Computed values

## Zn2CaCl6 (#12)
r²SCAN+rVV10 results
volume: 26.1 Å³ per atom

## Bi2Ca4Te (#122)
r²SCAN+rVV10 results
energy above hull: 0.0 meV/atom
cohesive energy: 3.67 eV/atom
density: 5.38 g/cm³
formation energy with spin-orbit coupling: -1.299 eV/atom

## H3Br2I (#36)
r²SCAN+rVV10 results
mean Bader basin volume (H): 6.1 Å³
mean Bader basin volume (I): 46.0 Å³
mean Bader basin volume (Br): 39.5 Å³

## Al4Fe3Mn (#123)
r²SCAN results
computed band gap: 0.00 eV

## TaLiO2 (#194)
GGA-PBEsol results
elastic constant C33: 257.7 GPa
elastic constant C44: 65.61 GPa
highest zone-centre vibration of the computed cell: 679.9 cm⁻¹
Poisson's ratio (Hill average): 0.227
longitudinal speed of sound in a polycrystal: 5.810 km/s
transverse speed of sound in a polycrystal: 3.453 km/s

## BaSrGaSi (Amm2)
r²SCAN results
interband ε2 (3 eV): 12
interband ε2 (5 eV): 5.8

## Mn2SiB2 (#65)
r²SCAN results
interband ε2 (0.5 eV): 66
interband ε2 (0.75 eV): 52
interband ε2 (1 eV): 32
interband ε2 (1.25 eV): 25
interband ε2 (1.5 eV): 24
interband ε2 (2 eV): 20

## Cm2GeBr2 (#164)
r²SCAN+rVV10 results
hole mass (in the ab plane): 1.0 m_e
hole mass (along c): 24 m_e

## La2CuAu3Zn4 (P-4m2)
r²SCAN results
interband ε2 (3 eV): 5.8
interband ε2 (5 eV): 7.3

## magnesium orthovanadate (#166), point defect O(i)
r²SCAN with HSE06 band edges results
zero phonon line (electron capture at charge +1): 3.27 eV
relaxation energy (electron capture at charge +1): 0.96 eV
mean phonon energy (electron capture at charge +1): 82 meV
classical barrier to nonradiative capture (electron capture at charge +1): 1.39 eV
emission peak if radiative (electron capture at charge +1): 2.31 eV
emission width at 300 K (electron capture at charge +1): 0.69 eV

## calcium diazide (#70), free holes
r²SCAN + SOC results
highest power factor over relaxation time (300 K): 27 ×10¹⁰ W/(m K² s)
highest power factor over relaxation time (600 K): 35 ×10¹⁰ W/(m K² s)
highest power factor over relaxation time (900 K): 39 ×10¹⁰ W/(m K² s)

## platinous sulfide (#131)
HSE06 + SOC results
undoped conductivity over relaxation time (900 K): 0.0012 ×10¹⁸ per Ω m s

## Na2Ba2UO2S4 (P-1)
r²SCAN results
bulk over shear modulus: 1.94
longitudinal sound speed: 3.96 km/s
transverse sound speed: 2.19 km/s
mean sound speed: 2.44 km/s
Debye temperature: 254 K
minimum lattice thermal conductivity: 0.57 W/(m K)

## YCu6Ge2 (P4/mmm), neutral H interstitial, 36-atom cell
rMS-RPBEl results
density of states within about 0.4 eV of the Fermi level: 0.296 states/eV per atom

## GdBiO4 (C2/c), at 300 K
r²SCAN results
frequency below which heat is carried in 100 nm grains (50%): 71 cm-1
frequency below which heat is carried in 100 nm grains (90%): 296 cm-1

## MgSO4·H2O (C2/c), Li on Mg's site
r²SCAN with HSE06 band edges results
remark: further charges may be stable
unpaired electrons (charge 0): 1
unpaired electrons (charge -1): 0.00

## ordered chalcopyrite zinc tin diphosphide, point defect Mn(Sn)
r²SCAN with HSE06 band edges results
zero phonon line (hole capture at charge -2): 0.91 eV
relaxation energy (hole capture at charge -2): 0.08 eV
emission peak if radiative (hole capture at charge -2): 0.83 eV
emission width at 300 K (hole capture at charge -2): 0.15 eV

## cadmium orthogermanate (#148)
harmonic phonons in HSE06 (as a correction to r²SCAN's) results
remark: relaxed again to a volume 11% larger than its try's
root-mean-square displacement of O along one axis at 298 K by HSE06: 0.130 Å
mean frequency of O's phonons by HSE06: 442 cm⁻¹

## SnAl4In3Ba2 (#115)
r²SCAN results
unscreened plasma energy of free electrons: 4.55 eV
least unscreened plasma energy over polarisations: 1.81 eV
lowest plasmon: 11.30 eV
sunlight absorbed by an opaque piece: 38 %
daylight through a 10 nm film: 15 %
width of hyperbolic range: 0.17 eV

## P63/mmc BaNiO3(11-20) on I4/mmm Ba2ZrO4(001)
r²SCAN+rVV10 results
work of separation: 0.738 J/m²
shortest distance across: 2.44 Å
interface dipole: 1.05 eV

## Ca2Pt9Ga6 (P6/mmm)
r²SCAN results
states at Fermi level with spin-orbit coupling: 0.35 per eV per atom

## amorphous tantalum silicon hafnium aluminum oxide (Ta0.41Si0.28Hf0.21Al0.1O2.155)
r²SCAN+rVV10 results
remark: a learned potential made the glass
density: 5.985 g/cm³
Young's modulus: 86.989 GPa
mean coordination of the cations: 5.104
mean bond length: 1.899 Å
formation energy: -3.139 eV/atom

## K2Te (Fm-3m), N on Te's site
HSE results
transition level above valence band (+2/0): 0.99 eV
transition level below conduction band (+2/0): 2.00 eV

## In2PdNi5 (#139)
GGA-PBEsol results
density of states within about 0.2 eV of the Fermi level: 1.020 states/eV per atom
spin polarisation near the Fermi level: -47.15 %
shear modulus (Hill average): 69.32 GPa
Young's modulus (Hill average): 183.9 GPa
elastic constant C11: 290.8 GPa
elastic constant C12: 94.10 GPa